First-principles data

We ran r²SCAN on Ta₂Ni₃Al intermetallic (space group P6₃/mmc) and found that its Ni quadrupolar coupling constant CQ (absolute value) is 6.02 MHz, its highest zero-field quadrupole resonance frequency of the Ni nuclei is 3.39 MHz, its Vzz at the Al nucleus is -0.66 ×10²¹ V/m², its electric field gradient asymmetry η at the aluminum nucleus is 0.00, its Al quadrupolar coupling constant CQ (absolute value) is 2.33 MHz and its highest zero-field quadrupole resonance frequency of the Al nuclei is 0.699 MHz.
When YCuSTe (100) (space group P2₁/c) (slab thickness = 12.4 Å) is calculated with GGA-PBEsol, the E_vac − E_VBM is 4.2 eV.
We ran GGA-PBEsol on the lithium barium aluminum antimonide LiBaAlSb₂ (space group I-4m2) and found that its bulk modulus K is 41 GPa.
When Na₃Eu(CO₃)₃ (space group Ama2) is calculated with HSE, the electronic contribution to the dielectric constant is 2.50, the optical index n is 1.58, the optical anisotropy Δn is 0.057, the below-gap reflectance is 0.051 and the electronic polarizability αe is 15.6 Å³ per formula unit.
We ran AM05 on PdIn intermetallic (space group R-3m) and found that its atomic volume is 17 Å^3/atom.
When the cerium copper oxide Ce₂CuO₄ (space group I4/mmm) is calculated with r²SCAN, the total magnetic moment per atom is 0.2 μB per atom.
We ran r2SCAN+D3(BJ) on InGaSeTe (space group R3m) (remark: without LO-TO splitting) and found that its highest Γ-point phonon frequency is 258 cm-1.
When Ba₂YInAg₂S₂Se₄ (space group C2/m) (uniaxially strained by +1.5% along [100], zero transverse strain) is calculated with mBEEF, the calculated E_gap is 1.1 eV.
We ran PET-OMAD-S (machine-learned potential) on the potassium lead sulfide K₂Pb₂S₃ (space group C2/m) and found that its formation enthalpy is -0.8 eV atom⁻¹.
When Mn on Zn's site in Zn2GaPN4 (space group I-4) (site 2a at 0 0 0, in equilibrium with the phases into which the crystal would decompose) is calculated with r2SCAN with HSE06 band edges, the formation energy for EF in the middle of the band gap is 0.33 eV.
We ran r2SCAN+U on MnSnRuO6 (space group P42nm) and found that its effective density of states in the valence band at room temperature is 1.4e+20 cm⁻³, its ΔE to next VB (same spin) is 0.38 eV and its absolute energy difference between the majority- and minority-spin VBMs is 0.53 eV.
When CaY₂Mg₅ intermetallic (space group I4/mmm) is calculated with r²SCAN, the Néel temperature is 68 K, the mean-field ordering temperature is 100 K, the Weiss constant θ is 93 K and the energy width of the spin-wave spectrum is 222 meV.
When VWSb (space group I4/mmm) is calculated with r2SCAN+rVV10, the average Bader charge of V is 0.74 e, the average Bader charge of W is -0.33 e and the average Bader charge of Sb is -0.41 e.
When NiPtPb₂ intermetallic (space group P-3m1) is calculated with r²SCAN, the lowest ω_opt(Γ) (< 0 if imaginary) is 95.52 cm-1.
We ran r²SCAN on the barium hafnium selenide Ba₂HfSe₄ (space group P2₁/m) (sheared by +3.38% between the [100] and [010] axes) and found that its calculated smallest valence-to-conduction band gap at the same k-point is 2.548 eV.
We ran derived from AMSET without the carriers' screening of phonons (r2SCAN's bands fitted to HSE06's, with spin-orbit coupling), and from the phonons' Boltzmann equation (r2SCAN+rVV10) on ZrOTe (space group P4/nmm) and found that its ZT_max (p-type, T = 600 K, κph scaled from 300 K) is 0.17.